| Formula | Space group | Case | Method | Remark | Polycrystalline shear wave velocity [km/s] | θD from elastic constants [K] |
|---|---|---|---|---|---|---|
| Ba3SSe2 | Immm | - | DFT-PBEsol | - | 2.201 | 225.0 |
| TaTiMo10 | P-1 | - | PET-MAD-S 1.6 (machine-learned potential) | - | 3.016 | 398.0 |
| VWPt2 | Cmmm | - | DFT-HSE06 | - | 3.052 | 414.4 |
| Ba2Mg3CdGe4 | C222 | - | PET-OMat-S (machine-learned potential) | - | 2.574 | 287.7 |
| MnBe3Se4 | P-43m | - | SevenNet-l3i5 (machine-learned potential) | not the ground state | 2.775 | 341.7 |
| MnFeCoNi5 | Amm2 | - | DFT-PBEsol | - | 3.533 | 531.9 |
| V4Pd3AuNi16 | P-43m | - | PET-OMat-S (machine-learned potential) | - | 3.179 | 461.0 |
| TaMnPd6 | P4/mmm | P = 10 GPa | DFT-PBEsol | - | 2.901 | 400.5 |
| Al5NP4 | R3m | - | DFT-PBEsol | - | 4.125 | 520.8 |
| InGaAl4N6 | Cm | - | DFT-PBEsol | - | 4.681 | 689.8 |
| Sr4AsBr5 | C2/m | - | DFT-PBEsol | - | 1.596 | 160.8 |
| Ta10NiIr | P-1 | - | DFT-PBEsol | - | 2.172 | 283.8 |
| K2S5 | C2/m | - | DFT (LDA) | - | 2.557 | 300.1 |